Simulation summary

Calculations on Ca3SeSiC2 [Cmmm] with SevenNet-l3i5 (machine-learned potential) yield a unit cell volume of 369.4 Å³ and a number of formula units Z of 2. Calculations on LaCuGa [P-6m2] with r²SCAN yield a unit cell volume of 132.5 Å³ and a number of atoms in the cell of 6. Calculations on LiIr2Zn [P-3m1] with r²SCAN yield a conventional cell volume (Z = 1) of 54.60 Å³ and a volume per atom of 13.65 Å³. Calculations on Ru3Al2Ge [P-3m1] with r²SCAN yield a unit-cell volume (Z = 1) of 79.56 Å³. With r²SCAN, we obtain for Cs2Rb2V2O7 [C2/m] a unit cell volume of 530.1 Å³ and a number of formula units Z of 2. With r²SCAN, we obtain for SrPtAl [P2_13] a volume of the unit cell (Z = 4) of 303.0 Å³. Calculations on chalcopyrite LiInTe2 [I-42d] with r²SCAN yield a conventional cell volume (16 atoms) of 533.2 Å³. With PET-OMat-S (machine-learned potential), we obtain for CaMgCu [I4mm] a cell volume of 134.6 Å³ and a number of formula units Z of 2. Calculations on InAsSe [P3m1] with r²SCAN yield a cell volume V (Z = 2) of 172.7 Å³. With GGA-PBEsol, we obtain for ordered Ta0.5Nb0.5Mo [P4/mmm] a volume of the conventional unit cell of 65.20 Å³, a number of atoms in the cell of 4 and a volume per atom of 16.30 Å³. Calculations on Tl2SnBr6 [Fm-3m] with SevenNet-l3i5 (machine-learned potential) yield a cell volume of 1257 Å³ and a number of atoms in the cell of 36. Calculations on CdZn4Se3Te2 [Imm2] with Stillinger-Weber (force field) yield a volume of the conventional unit cell of 519.1 Å³ and a number of atoms in the cell of 20. Calculations on Si5C5H2 [Cmc2_1] with r2SCAN+rVV10 yield a unit cell volume of 478.1 Å³ and a number of formula units Z of 4. Calculations on SrRh2SiAs [I4mm] with HSE06 yield a unit cell volume (Z = 2) of 181.3 Å³. With r²SCAN, we obtain for Sc3Se2S [Immm] a volume of the conventional unit cell of 234.1 Å³ and a number of atoms in the cell of 12. Calculations on TaNS [P2_1/c] with GGA-PBEsol yield a conventional cell volume (Z = 4) of 159.4 Å³. Calculations on W5MoAl2 [P-4m2] with mBEEF yield a volume of the conventional unit cell of 119.5 Å³ and a number of formula units Z of 1. With GGA-PBEsol, we obtain for MgZnTe2 [P-4m2] a volume of the unit cell (4 atoms) of 122.5 Å³ and a volume per atom of 30.61 Å³. Calculations on Y2Rh3IrSi4 [P-4m2] with r²SCAN yield a cell volume V (10 atoms) of 162.8 Å³. Calculations on Ho2Mn2In [C2/c] with GGA-PBE yield a volume of the unit cell of 421.0 Å³ and a number of formula units Z of 4. With r²SCAN, we obtain for TaMo3 [Immm] a unit cell volume of 128.9 Å³ and a number of formula units Z of 2. Calculations on V2GaC MAX phase with r2SCAN+rVV10 yield a unit cell volume (8 atoms) of 93.52 Å³. With r²SCAN, we obtain for Er2CuGa [P4/mmm] a cell volume V of 83.32 Å³ and a number of atoms in the cell of 4. With r²SCAN, we obtain for ordered Ge0.125Si0.875 [Cmm2] a cell volume (16 atoms) of 344.5 Å³.